Task: estimate the r2SCAN meta-GGA result for Gd₄O₄Se₃ (space group #38).
Answer: magnetic Curie temperature 9.0 K, mean-field ordering temperature 15 K, TCW -29 K and energy span of the magnon dispersion 1.4 meV

Task: estimate the r2SCAN+U result for KMnPO₃F₃ (space group #14).
Answer: magnetic Curie temperature 13 K, mean-field ordering temperature 32 K, TCW 32 K, energy span of the magnon dispersion 7.9 meV, spin stiffness D 5.3 meV Å² and micromagnetic exchange constant 0.07 pJ/m

Q: What does r2SCAN meta-GGA give for TiCo2Pt (space group P4/mmm)?
A: The magnetic Curie temperature is 696 K, the mean-field ordering temperature is 930 K, the TCW is 930 K and the energy span of the magnon dispersion is 853 meV.

Task: estimate the r2SCAN+U result for V2MoSiO6 (space group P1).
Answer: magnetic Curie temperature 708 K, mean-field ordering temperature 1620 K, TCW -1590 K, energy span of the magnon dispersion 335 meV, spin stiffness D 797 meV Å² and micromagnetic exchange constant 6.4 pJ/m

Q: What does r2SCAN meta-GGA give for CoSn4Bi (space group C2/c)?
A: The magnetic Curie temperature is 80 K, the mean-field ordering temperature is 138 K, the TCW is 138 K and the energy span of the magnon dispersion is 167 meV.

Q: What does r2SCAN meta-GGA give for Y₄SnBi₂ (space group #122)?
A: The magnetic Curie temperature is 377 K, the mean-field ordering temperature is 467 K, the TCW is 467 K and the energy span of the magnon dispersion is 725 meV.

Q: What does r2SCAN+U+rVV10 give for (NH4)3KCu2Cl8·4H2O (space group P-4)?
A: The magnetic Curie temperature is 2.0 K, the mean-field ordering temperature is 2.6 K, the TCW is 2.6 K, the energy span of the magnon dispersion is 2.4 meV, the spin stiffness D is 10 meV Å² and the micromagnetic exchange constant is 0.02 pJ/m.

Q: What does r2SCAN+U give for ZnAl₂VO₆ (space group #15)?
A: The magnetic Curie temperature is 9.2 K, the mean-field ordering temperature is 17 K, the TCW is 17 K, the energy span of the magnon dispersion is 17 meV, the spin stiffness D is 21 meV Å² and the micromagnetic exchange constant is 0.08 pJ/m.

Q: What does r2SCAN+U give for CsVMoF₆ (space group #74)?
A: The magnetic Curie temperature is 1.9 K, the mean-field ordering temperature is 2.8 K, the TCW is 2.8 K, the energy span of the magnon dispersion is 0.86 meV, the spin stiffness D is 1.5 meV Å² and the micromagnetic exchange constant is 0.02 pJ/m.

Task: estimate the r2SCAN meta-GGA result for Sr4MgFe3O12 (space group Im-3m).
Answer: magnetic Curie temperature 424 K, mean-field ordering temperature 620 K, TCW 620 K and energy span of the magnon dispersion 175 meV

Q: What does r2SCAN meta-GGA give for Rb₅F₆ (space group #12)?
A: The magnetic Curie temperature is 16 K, the mean-field ordering temperature is 64 K, the TCW is 62 K and the energy span of the magnon dispersion is 384 meV.

Task: estimate the r2SCAN+U+rVV10 result for CsTl2MnBr6 (space group P21/c).
Answer: magnetic Curie temperature 29 K, mean-field ordering temperature 38 K, TCW 38 K, energy span of the magnon dispersion 9.5 meV, spin stiffness D 48 meV Å² and micromagnetic exchange constant 0.22 pJ/m

Task: estimate the r2SCAN meta-GGA result for VCoRh₂ (space group #123).
Answer: magnetic Curie temperature 784 K, mean-field ordering temperature 1010 K and energy span of the magnon dispersion 730 meV

Q: What does r2SCAN+rVV10 give for C₁₀H₁₄F₆N₂O₄V₂ (space group #2)?
A: The magnetic Curie temperature is 0.47 K, the mean-field ordering temperature is 2.7 K, the TCW is 2.7 K and the energy span of the magnon dispersion is 2.9 meV.

Q: What does r2SCAN+U give for CoSi(BO₃)₂ (space group #148)?
A: The magnetic Curie temperature is 1.6 K, the mean-field ordering temperature is 2.6 K, the TCW is 2.6 K, the energy span of the magnon dispersion is 0.73 meV, the spin stiffness D is 0.79 meV Å² and the micromagnetic exchange constant is 0.01 pJ/m.

Task: estimate the r2SCAN+U result for AgV2(P2O7)2 (space group P-1).
Answer: magnetic Curie temperature 30 K, mean-field ordering temperature 45 K, TCW 37 K, energy span of the magnon dispersion 33 meV, spin stiffness D 57 meV Å² and micromagnetic exchange constant 0.27 pJ/m

Task: estimate the r2SCAN meta-GGA result for KRaGdWO6 (space group F-43m).
Answer: magnetic Curie temperature 0.69 K, mean-field ordering temperature 0.92 K, TCW 0.92 K, energy span of the magnon dispersion 0.11 meV, spin stiffness D 0.33 meV Å² and micromagnetic exchange constant 0.01 pJ/m

Task: estimate the r2SCAN meta-GGA result for V₄Mn₃Ir (space group #47) (remark: may be wrong, to judge by measurements).
Answer: magnetic Curie temperature 2420 K, mean-field ordering temperature 3240 K, TCW -4960 K and energy span of the magnon dispersion 871 meV

Task: estimate the r2SCAN+U result for MnP₄O₁₂ (space group #4).
Answer: magnetic Curie temperature 3.9 K, mean-field ordering temperature 6.2 K, TCW 6.2 K, energy span of the magnon dispersion 2.2 meV, spin stiffness D 5.4 meV Å² and micromagnetic exchange constant 0.03 pJ/m

Q: What does r2SCAN meta-GGA give for Rb5Ni2O4 (space group P-1)?
A: The magnetic Curie temperature is 12 K, the mean-field ordering temperature is 76 K, the TCW is 66 K, the energy span of the magnon dispersion is 44 meV, the spin stiffness D is 19 meV Å² and the micromagnetic exchange constant is 0.09 pJ/m.

Task: estimate the r2SCAN meta-GGA result for V₂RuRh (space group #38).
Answer: magnetic Curie temperature 89 K, mean-field ordering temperature 122 K and TCW -17 K

Task: estimate the r2SCAN+U result for CrTiO₄ (space group #13).
Answer: magnetic Curie temperature 114 K, mean-field ordering temperature 149 K, TCW 149 K, energy span of the magnon dispersion 62 meV, spin stiffness D 115 meV Å² and micromagnetic exchange constant 1.6 pJ/m

Task: estimate the r2SCAN+U result for TiVO₄ (space group #13).
Answer: magnetic Curie temperature 32 K, mean-field ordering temperature 41 K, TCW 41 K, energy span of the magnon dispersion 37 meV, spin stiffness D 70 meV Å² and micromagnetic exchange constant 0.46 pJ/m

Task: estimate the r2SCAN meta-GGA result for Ba₂CaPdO₆ (space group #225).
Answer: magnetic Curie temperature 318 K, mean-field ordering temperature 393 K, TCW 393 K and energy span of the magnon dispersion 132 meV

Q: What does r2SCAN+U+rVV10 give for CrIrI₆ (space group #5)?
A: The magnetic Curie temperature is 9.4 K, the mean-field ordering temperature is 16 K and the TCW is 16 K.

Q: What does r2SCAN+U give for Mn₂TiSnO₆ (space group #146)?
A: The magnetic Curie temperature is 22 K, the mean-field ordering temperature is 44 K, the TCW is -92 K and the energy span of the magnon dispersion is 5.6 meV.

Task: estimate the r2SCAN meta-GGA result for V₅Fe (space group #65).
Answer: magnetic Curie temperature 112 K, mean-field ordering temperature 222 K, TCW -628 K and energy span of the magnon dispersion 215 meV

Task: estimate the r2SCAN+U result for MgMnV₄O₁₂ (space group #5).
Answer: magnetic Curie temperature 7.7 K, mean-field ordering temperature 12 K, TCW 12 K, energy span of the magnon dispersion 2.6 meV, spin stiffness D 5.9 meV Å² and micromagnetic exchange constant 0.05 pJ/m

Q: What does r2SCAN+U give for Bi₂MnF₁₂ (space group #1)?
A: The magnetic Curie temperature is 1.2 K, the mean-field ordering temperature is 3.2 K, the TCW is 3.2 K, the energy span of the magnon dispersion is 1.0 meV, the spin stiffness D is 0.71 meV Å² and the micromagnetic exchange constant is 0.00 pJ/m.

Task: estimate the r2SCAN+U result for Y2ZnMnO6 (space group P21/c).
Answer: magnetic Curie temperature 7.8 K, mean-field ordering temperature 11 K, TCW 11 K, energy span of the magnon dispersion 3.1 meV, spin stiffness D 6.5 meV Å² and micromagnetic exchange constant 0.07 pJ/m

Task: estimate the r2SCAN meta-GGA result for Y₂Sc₂Sn₂N (space group #139).
Answer: magnetic Curie temperature 114 K, mean-field ordering temperature 128 K, TCW 127 K and energy span of the magnon dispersion 347 meV